DFT-r2SCAN gives Ti_Mo in 2H-MoS2 a charge-state transition level (0/-) referenced to the VBM of 0.08 eV and a charge-state transition level (-/2-) referenced to the VBM of 0.44 eV. DFT-r2SCAN predicts that Al4Si3C6 [P63mc] (no spin) has a ρ of 3.09 g/cm³ and an atomization energy per atom of 5.88 eV/atom. DFT-r2SCAN gives FeNi5 [P-62m] an electronic density of states near the Fermi level (within about 0.2 eV) of 0.919 states/eV per atom, a spin polarization around the Fermi energy of -68.71 %, a shear modulus (VRH average) of 89.31 GPa, a polycrystalline Young's modulus (Hill) of 235.3 GPa, a C11 of 345.3 GPa and a C12 of 170.2 GPa. DFT-HSE06 gives Ca3AlO [Pm-3m] (-1% uniaxial strain along [110]) an electronic density of states near the Fermi level (within about 0.2 eV) of 0.506 states/eV per atom. DFT-r2SCAN gives NaGdI4 [P2/m, No. 10] a largest local moment of 7.00 μ_B, a saturation magnetization of 0.00 T and a magnetic energy difference ΔE = E_other − E_FM (lowest-energy other order) of -0.7 meV per magnetic atom. r²SCAN+rVV10 gives C7H13NO4 [Pc] an average C Bader charge of 0.62 e, an average H Bader charge of 0.13 e, an average O Bader charge of -1.18 e and an average N Bader charge of -1.32 e. r²SCAN+rVV10 gives AlSb2S4Cl [C2/m, No. 12] a formation enthalpy of -0.75 eV/atom. DFT-PBE gives BaMnF4 [Cmc21] a C33 of 67.9 GPa, a C44 of 15.7 GPa and a C66 of 19.2 GPa. r²SCAN with HSE06 band edges predicts that Cu_i in ordered PbZr0.5Ti0.5O3 [R3m, No. 160] (in the growth regime where the defect forms most readily) (remark: further charges may be stable) has a formation energy (E_F = E_g/2) of 1.72 eV. r²SCAN+rVV10 predicts that ordered LiGaTe1.5Se0.5 [C2, No. 5] has a conduction-band density-of-states effective mass of 0.92 m₀, a conduction-band effective DOS at 300 K of 2.2e+19 cm⁻³, an energy distance from the lowest conduction band to the next of 0.06 eV, an effective mass of a hole (m*_h) of 0.55 m₀, a valence-band density-of-states effective mass of 0.81 m₀ and a hole effective density of states (Nv) at 300 K of 1.8e+19 cm⁻³. LAK gives ZrTa3B4 [Pmm2] (remark: doubtful: it includes the strain energy of another functional's geometry) a formation enthalpy of -0.80 eV/atom. r²SCAN+U predicts that FeTiO4 [I-4m2, No. 119] has a volume dependence of the magnetic moment, ∂ln m/∂ln V of 0.31 and an inverse volume compressibility of 161 GPa. DFT-r2SCAN predicts that PbCl2-type ThS2 [Pnma] has an electron effective mass m* of 0.80 m₀. DFT-r2SCAN predicts that Y4Rh2CuGa [P4/mmm, No. 123] has an Y 4d partial density of states at the Fermi level per eV per Y atom of 0.57, a Rh 4d partial density of states at the Fermi level per eV per Rh atom of 0.45, a Cu 3d partial density of states at the Fermi level per eV per Cu atom of 0.10, a Ga 4s partial density of states at the Fermi level per eV per Ga atom of 0.045 and a Ga 4p partial density of states at the Fermi level per eV per Ga atom of 0.58. r²SCAN+rVV10 gives Cs2CrSe3 [Cmcm, No. 63] a μ_Cr of 2.35 μ_B. DFT-r2SCAN predicts that CaTiWO6 [P-31c, No. 163] has an average Bader volume per Ca atom of 12.3 Å3, an average Bader volume per Ti atom of 6.8 Å3, an average Bader volume per W atom of 8.6 Å3 and an average Bader volume per O atom of 14.3 Å3. r²SCAN+rVV10 predicts that CaAu2Sb2 [P21/m, No. 11] has a free-carrier plasma frequency of 2.98 eV, an rms band velocity at the Fermi level of 6.92 ×10⁵ m/s, a ρ_0 × λ of 41.1 ×10⁻¹⁶ Ω m², a minimum plasma energy ħω_p of 1.66 eV, a Drude plasma energy (maximum over directions) of 3.97 eV and a best-axis ρλ of 24.6 ×10⁻¹⁶ Ω m². DFT-r2SCAN predicts that FeIr2Pd [R3m, No. 160] has a Fermi-level density of states g(E_F) in the presence of SOC of 0.89 per eV per atom. r²SCAN+rVV10 shifted to the HSE06 gap gives KGeVTe3 [P21/m, No. 11] a computed energy difference ΔE (absorption onset minus band gap) of 0.27 eV, a direct absorption coefficient at 589 nm of 22 per μm and a η_max of an ideal 0.5 μm thick solar cell (direct transitions only) of 7.4 %. DFT-HSE06 predicts that CaHBr2 [C2/m] has a computed band gap of 6.13 eV. r²SCAN+rVV10 gives TlSrTaS4 [P21/m, No. 11] an E_above_hull of 24 meV/atom, an atomization energy per atom of 4.94 eV/atom, a ρ of 5.08 g/cm³ and a formation enthalpy with spin-orbit coupling of -1.346 eV/atom. DFT-r2SCAN predicts that CaTi3Bi4 [Fmmm, No. 69] has a cell volume per atom of 24.4 A^3/atom. r²SCAN with HSE06 band edges gives S_Cl in Sm(SeO3)Cl [Pnma, No. 62] a full width at half maximum of the emission band at 300 K for electron capture at charge 0 of 0.55 eV. DFT-r2SCAN gives Ag4CdSi2S7 [Cc, No. 9] a Pugh's ratio B/G of 3.35, a longitudinal sound velocity v_L of 4.01 km s⁻¹, a transverse elastic wave velocity v_t of 1.86 km s⁻¹, a mean sound velocity v_m of 2.09 km s⁻¹, a Debye temp. of 223 K and a minimal lattice thermal conductivity (k_min) of 0.55 W/mK.